First-principles data

Q: What does r²SCAN give for La2PdPt (Amm2)?
A: The C11 is 103 GPa, the C12 is 66.5 GPa, the C13 is 76.8 GPa, the C22 is 108 GPa, the C23 is 61.5 GPa and the C33 is 99.4 GPa.

Task: estimate the r²SCAN result for the (105) surface of tantalum arsenide (I4₁md).
Answer: specific surface energy 2.08 J/m^2

Task: estimate the QSGW with the vertex result for spinel Y₂CdSe₄.
Answer: fundamental gap from vertex-corrected quasiparticle self-consistent GW 2.24 eV and minimum vertical gap Eg,dir at the vertex-corrected QSGW level 2.24 eV

Task: estimate the r²SCAN result for SrCaCdF₆ (P3̄1c).
Answer: theoretical bandgap energy 5.78 eV

Q: What does r²SCAN give for CaZr2TeO8 (Cmmm)?
A: The nearest-neighbour Te–O distance is 1.92 Å, the nearest-neighbour Zr–O distance is 2.03 Å and the nearest-neighbour Ca–O distance is 2.21 Å.

Q: What does LDA give for Y3Ru2Pt (P4/mmm) (on the lattice of Y3Ru2Ni)?
A: The mean density of states in a window of roughly ±0.2 eV centred on EF is 0.364 states/eV per atom.

Q: What does r²SCAN give for ZnB₄N₄ (P3̄m1)?
A: The bulk elastic modulus is 114 GPa.

Q: What does r²SCAN give for InSn₄ (Immm)?
A: The position of the reflectivity dip is 720 nm and the reflectivity at the dip is 81 %.

Q: What does HSE06 with spin–orbit coupling give for hole carriers in ordered Cd₀.₅Zn₀.₅SnAs₂ (I4̄)?
A: The thermoelectric power at 600 K and a carrier density of 1e+18 cm⁻³ is 506 μV/K, the thermoelectric power at 600 K and a carrier density of 1e+19 cm⁻³ is 351 μV/K, the thermoelectric power at 600 K and a carrier density of 1e+20 cm⁻³ is 178 μV/K and the thermoelectric power at 600 K and a carrier density of 1e+21 cm⁻³ is 74 μV/K.

Q: What does r²SCAN give for PdZnIn (I4/mmm)?
A: The mean net atomic charge of Pd from Bader analysis is -0.64 e, the mean net atomic charge of Zn from Bader analysis is 0.31 e and the mean net atomic charge of In from Bader analysis is 0.34 e.

Q: What does r²SCAN give for Ti₆NbRu₅ (Immm)?
A: The imaginary dielectric function ε2 (interband only) at 0.5 eV is 69, the imaginary dielectric function ε2 (interband only) at 0.75 eV is 30, the imaginary dielectric function ε2 (interband only) at 1 eV is 15, the imaginary dielectric function ε2 (interband only) at 1.25 eV is 20, the imaginary dielectric function ε2 (interband only) at 1.5 eV is 28 and the imaginary dielectric function ε2 (interband only) at 2 eV is 39.

Task: estimate the r²SCAN with spin–orbit coupling result for free carriers (electrons) in MgZr(SO₄)₃ (R3c) (remark: The electrons are so heavy that they may hop rather than move in bands, which the calculation assumes).
Answer: maximum PF/τ at 300 K 7.1 ×10¹⁰ W/(m K² s), maximum PF/τ at 600 K 6.0 ×10¹⁰ W/(m K² s) and maximum PF/τ at 900 K 5.2 ×10¹⁰ W/(m K² s)

Q: What does rVV10 give for TaBrCl (P3m1) (remark: doubtful: the cells may be in different spin or electronic states, so their differences needn't come from the stated change)?
A: The enthalpy of formation is -0.80 eV/atom.

Q: What does SevenNet-l3i5 (machine-learned potential) give for MgInSnPb (P4mm) (remark: doubtful: it relaxed to a cell whose proportions differ from the given one's by over 8%)?
A: The wavenumber of the lowest-lying optical phonon at the Brillouin zone centre (negative if imaginary) is 28.49 1/cm.

Task: estimate the HSE06 with spin–orbit coupling result for free carriers (electrons) in SiAs₄Se₈ (F4̄3m).
Answer: thermoelectric power at 300 K and a carrier density of 1e+18 cm⁻³ -418 μV/K, thermoelectric power at 300 K and a carrier density of 1e+19 cm⁻³ -227 μV/K, thermoelectric power at 300 K and a carrier density of 1e+20 cm⁻³ -78 μV/K and thermoelectric power at 300 K and a carrier density of 1e+21 cm⁻³ -19 μV/K

Q: What does vdW-DF-cx give for MgHgTe2 (P-4m2) (+1% biaxial strain in the (001) plane)?
A: The wavenumber of the lowest-lying optical phonon at the Brillouin zone centre (negative if imaginary) is 24.93 1/cm.